Calculated properties

Nb4BAs3 [P6_3/mmc, no. 194] was studied in PBEsol, where its shear modulus G equals 121 GPa and its elastic modulus equals 299 GPa.

La2CoSi3 [Fmmm] was studied in r2SCAN, where its shear modulus G equals 63.5 GPa, its elastic modulus equals 154 GPa, its negative ratio of transverse to axial strain equals 0.21, its theoretical density equals 5.47 g/cc, its modulus of hydrostatic compression equals 88.5 GPa and its universal elastic anisotropy index equals 0.12.

Within r2SCAN, FeTi4 [I4/m, no. 87] is found to have a shear modulus G of 47.9 GPa, an elastic modulus of 126 GPa, a negative ratio of transverse to axial strain of 0.32, a theoretical density of 5.29 g/cc, a modulus of hydrostatic compression of 114 GPa and a universal elastic anisotropy index of 0.90.

Within r2SCAN, Au2NiMg4 [R-3m, no. 166] is found to have a shear modulus G of 33.8 GPa, an elastic modulus of 88.6 GPa, a negative ratio of transverse to axial strain of 0.31, a theoretical density of 7.25 g/cc, a modulus of hydrostatic compression of 78.0 GPa and a universal elastic anisotropy index of 0.16.

Within r2SCAN, V3SiS6 [P63/mcm] is found to have a shear modulus G of 59.4 GPa, an elastic modulus of 138 GPa, a negative ratio of transverse to axial strain of 0.16, a theoretical density of 3.78 g/cc, a modulus of hydrostatic compression of 68.7 GPa and a universal elastic anisotropy index of 0.07.

Within r2SCAN+rVV10, Cs3AuS2 [R-3c] is found to have a shear modulus G of 5.5 GPa, an elastic modulus of 15.0 GPa, a negative ratio of transverse to axial strain of 0.37, a theoretical density of 4.65 g/cc, a modulus of hydrostatic compression of 19.4 GPa and a universal elastic anisotropy index of 0.20.

MoNOF7 [P1] was studied in r2SCAN+rVV10, where its shear modulus G equals 11 GPa and its elastic modulus equals 27 GPa.

Ga2Pd4ZrSc [P-6m2, no. 187] was studied in r2SCAN, where its shear modulus G equals 42.4 GPa, its elastic modulus equals 116 GPa, its negative ratio of transverse to axial strain equals 0.37, its theoretical density equals 8.56 g/cc, its modulus of hydrostatic compression equals 145 GPa and its universal elastic anisotropy index equals 0.21.

Within r2SCAN, distrontium cerate (Sr2CeO4) [Pbam, no. 55] is found to have a shear modulus G of 50 GPa and an elastic modulus of 129 GPa.

GaCaSrSi [Amm2, no. 38] was studied in r2SCAN, where its shear modulus G equals 32.8 GPa, its elastic modulus equals 78.5 GPa, its negative ratio of transverse to axial strain equals 0.20, its theoretical density equals 3.43 g/cc, its modulus of hydrostatic compression equals 42.4 GPa and its universal elastic anisotropy index equals 0.28.

T2-phase Nb5GeB2 was studied in r2SCAN, where its shear modulus G equals 149 GPa and its elastic modulus equals 365 GPa.

Within r2SCAN+rVV10, BaSb2O4 [C2/m] is found to have a shear modulus G of 9.2 GPa, an elastic modulus of 24.5 GPa, a negative ratio of transverse to axial strain of 0.33, a theoretical density of 5.11 g/cc, a modulus of hydrostatic compression of 20.3 GPa and a universal elastic anisotropy index of 8.6.

SrY2F8 [C2/m] was studied in r2SCAN, where its shear modulus G equals 26.7 GPa, its elastic modulus equals 72.9 GPa, its negative ratio of transverse to axial strain equals 0.37, its theoretical density equals 4.78 g/cc, its modulus of hydrostatic compression equals 89.0 GPa and its universal elastic anisotropy index equals 8.9.

Within r2SCAN+U, Mn4CaO6 [P2_1, no. 4] is found to have a shear modulus G of 63.9 GPa, an elastic modulus of 166 GPa, a negative ratio of transverse to axial strain of 0.30, a theoretical density of 4.81 g/cc, a modulus of hydrostatic compression of 131 GPa and a universal elastic anisotropy index of 0.26.

Within r2SCAN+rVV10, MgY2Sb4 [P-4m2, no. 115] is found to have a shear modulus G of 32.5 GPa, an elastic modulus of 82.7 GPa, a negative ratio of transverse to axial strain of 0.27, a theoretical density of 5.84 g/cc, a modulus of hydrostatic compression of 57.8 GPa and a universal elastic anisotropy index of 0.59.

PNF2 [Cmc21] was studied in r2SCAN+rVV10, where its shear modulus G equals 8.2 GPa, its elastic modulus equals 21.4 GPa, its negative ratio of transverse to axial strain equals 0.30, its theoretical density equals 2.61 g/cc, its modulus of hydrostatic compression equals 15.8 GPa and its universal elastic anisotropy index equals 6.2. Experimentally, PNF2 (monoclinic, P21/c) has a density of 2.239 g/cm³ (293 K).